DFT results

Nb<sub>2</sub>Co<sub>3</sub>Cu (space group #166); PBEsol+DMFT; electronic heat capacity coefficient γ: 22.104 mJ/(mol K²)
Co<sub>4</sub>PdPt (space group #8); PBEsol+DMFT; electronic heat capacity coefficient γ: 131.58 mJ/(mol K²)
MnCr<sub>2</sub>AsO<sub>8</sub> (space group #65); r2SCAN+U; energy above hull: 13 meV/atom; states at Fermi level: 0.18 per eV per atom; unenhanced Sommerfeld coefficient: 5.2 mJ/(mol K²); density: 5.31 g/cm³
Sr<sub>5</sub>MgZn<sub>4</sub> (space group #123); r²SCAN; energy above hull: 39 meV/atom; cohesive energy: 1.80 eV/atom; states at Fermi level: 0.70 per eV per atom; unenhanced Sommerfeld coefficient: 16.5 mJ/(mol K²); density: 3.92 g/cm³
SrY<sub>3</sub>Co (space group #221); r²SCAN; energy above hull: 97 meV/atom; cohesive energy: 3.73 eV/atom; states at Fermi level: 0.95 per eV per atom; unenhanced Sommerfeld coefficient: 11.20 mJ/(mol K²); density: 4.32 g/cm³
Ba<sub>2</sub>Pd<sub>4</sub>GeBi<sub>3</sub> (space group #115); r2SCAN+rVV10; energy above hull: 69 meV/atom; cohesive energy: 4.06 eV/atom; states at Fermi level: 0.54 per eV per atom; unenhanced Sommerfeld coefficient: 12.8 mJ/(mol K²); density: 9.39 g/cm³; formation energy with spin-orbit coupling: -0.639 eV/atom
La<sub>2</sub>Au<sub>4</sub>InAl<sub>3</sub> (space group #115); r²SCAN; energy above hull: 20 meV/atom; cohesive energy: 4.26 eV/atom; states at Fermi level: 0.55 per eV per atom; unenhanced Sommerfeld coefficient: 13.0 mJ/(mol K²); density: 9.68 g/cm³; formation energy with spin-orbit coupling: -0.817 eV/atom
Y<sub>2</sub>Cu<sub>2</sub>MgS<sub>5</sub> (space group #12); PET-MAD, harmonic, at constant volume, on a structure that the potential relaxed and DFT didn't; harmonic heat capacity at 298 K by a learned potential: 230 J/(mol K)
Ir<sub>5</sub>Co (space group #6); PBEsol+DMFT; electronic heat capacity coefficient γ: 26.778 mJ/(mol K²)
Ba<sub>2</sub>CuTaO<sub>6</sub> (space group #225); r²SCAN; isochoric heat capacity (50 K): 36 J/(mol K); isochoric heat capacity (100 K): 96 J/(mol K); isochoric heat capacity (200 K): 172 J/(mol K); isochoric heat capacity (298 K): 206 J/(mol K); isochoric heat capacity (600 K): 237 J/(mol K); isochoric heat capacity (1000 K): 245 J/(mol K)
Sr2ThH8 (space group Immm); r²SCAN; isochoric heat capacity (50 K): 35 J/(mol K); isochoric heat capacity (100 K): 60 J/(mol K); isochoric heat capacity (200 K): 91 J/(mol K); isochoric heat capacity (298 K): 131 J/(mol K); isochoric heat capacity (600 K): 213 J/(mol K); isochoric heat capacity (1000 K): 249 J/(mol K)
Sc<sub>2</sub>Mg<sub>3</sub>Ag (space group #25); r²SCAN; energy above hull: 71 meV/atom; cohesive energy: 2.72 eV/atom; states at Fermi level: 0.83 per eV per atom; unenhanced Sommerfeld coefficient: 11.76 mJ/(mol K²); density: 3.41 g/cm³
chalcopyrite BeSnAs2 (space group I-42d); r2SCAN+rVV10, harmonic, at constant volume; harmonic heat capacity at 298 K by r2SCAN: 86.8 J/(mol K)
Ta2WMo (space group P4mm); PBEsol+DMFT; electronic heat capacity coefficient γ: 5.544 mJ/(mol K²)
Pd4Pt4Sn (space group I4/mmm); r²SCAN; energy above hull: 0.0 meV/atom; cohesive energy: 4.95 eV/atom; states at Fermi level: 1.02 per eV per atom; unenhanced Sommerfeld coefficient: 21.69 mJ/(mol K²); density: 15.8 g/cm³; formation energy with spin-orbit coupling: -0.238 eV/atom
CoNi<sub>2</sub>Ga (space group #123); PBEsol+DMFT; electronic heat capacity coefficient γ: 76.56 mJ/(mol K²)
CaNiAlSi2 (space group I-4m2); r²SCAN; energy above hull: 29 meV/atom; cohesive energy: 4.46 eV/atom; states at Fermi level: 0.24 per eV per atom; unenhanced Sommerfeld coefficient: 2.90 mJ/(mol K²); density: 3.68 g/cm³
Nb<sub>6</sub>Cr<sub>5</sub>Al (space group #71); r²SCAN; energy above hull: 190 meV/atom; cohesive energy: 4.87 eV/atom; states at Fermi level: 0.78 per eV per atom; unenhanced Sommerfeld coefficient: 22.1 mJ/(mol K²); density: 7.73 g/cm³
Pt3Al5Si (space group C2/c); r²SCAN; energy above hull: 10 meV/atom; cohesive energy: 5.32 eV/atom; states at Fermi level: 0.36 per eV per atom; unenhanced Sommerfeld coefficient: 7.56 mJ/(mol K²); density: 8.20 g/cm³; formation energy with spin-orbit coupling: -0.911 eV/atom
Sr<sub>2</sub>FeHfO<sub>6</sub> (space group #225); r2SCAN+U; energy above hull: 54 meV/atom; states at Fermi level: 0.13 per eV per atom; unenhanced Sommerfeld coefficient: 3.0 mJ/(mol K²); density: 6.65 g/cm³; formation energy with spin-orbit coupling: -2.934 eV/atom
TmPd2Sn (space group Fm-3m); r²SCAN (remark: 4f levels left out); energy above hull: 0.0 meV/atom; states at Fermi level: 0.42 per eV per atom; unenhanced Sommerfeld coefficient: 3.92 mJ/(mol K²); density: 11.15 g/cm³; formation energy with spin-orbit coupling: -0.925 eV/atom
wurtzite CdSe (space group P63mc); GGA-PBEsol; lowest optical phonon at the zone centre (negative if imaginary): 29.78 cm⁻¹; mean linear thermal expansion coefficient at 300 K: 3.409 10⁻⁶/K; thermal expansion coefficient across the c axis at 300 K: 3.862 10⁻⁶/K; thermal expansion coefficient along the c axis at 300 K: 2.503 10⁻⁶/K; mean Grüneisen parameter at 300 K: 0.377; heat capacity at constant pressure at 300 K: 48.18 J/(mol K) [experimental value: linear thermal expansion coefficient = 3.8 10⁻⁶/K (300 K), linear thermal expansion coefficient = 4.4 10⁻⁶/K (wurtzite, in the basal plane, 300 K), linear thermal expansion coefficient = 3 10⁻⁶/K (wurtzite, along c, 300 K), heat capacity = 49.4 J/(mol K) (wurtzite, 300 K)]
YScSb<sub>2</sub> (space group #166); PET-OMAD-S (machine-learned potential); entropy at 298.15 K: 150.40 J/(mol K)
ScZr3Co2 (space group Pmc21); r²SCAN; energy above hull: 106 meV/atom; cohesive energy: 5.22 eV/atom; states at Fermi level: 0.93 per eV per atom; unenhanced Sommerfeld coefficient: 13.08 mJ/(mol K²); density: 6.34 g/cm³